Calculations on holes in In7AlAs8 (F-43m) with r2SCAN with spin–orbit coupling (remark: The undoped crystal's own electrons and holes change the coefficient by 10 μV/K or more up to 10¹⁸ per cm³ at 600 K and up to 10¹⁹ at 900 K, and the second set's often at heavier doping and lower temperature too. Those values, of which some even have their sign reversed, hang on the gap, and on giving electrons and holes the same relaxation time. r2SCAN usually makes a gap too narrow. HSE06 gives these bands a gap of 0.63 eV) yield a Seebeck coefficient at 300 K and a carrier concentration of 1e+18 cm⁻³ of 467 uV/K, a Seebeck coefficient at 300 K and a carrier concentration of 1e+19 cm⁻³ of 273 uV/K, a Seebeck coefficient at 300 K and a carrier concentration of 1e+20 cm⁻³ of 113 uV/K and a Seebeck coefficient at 300 K and a carrier concentration of 1e+21 cm⁻³ of 43 uV/K. Calculations on the indium–vacancy pair moving on the lanthanum sublattice in hexagonal lanthanum(III) oxide (3- charge state) with r2SCAN yield a migration barrier within the (0 0 1) plane of 1.50 eV, a highest TS energy among impurity hops of 1.35 eV and an upper limit of the migration energy for three-dimensional diffusion of 1.87 eV.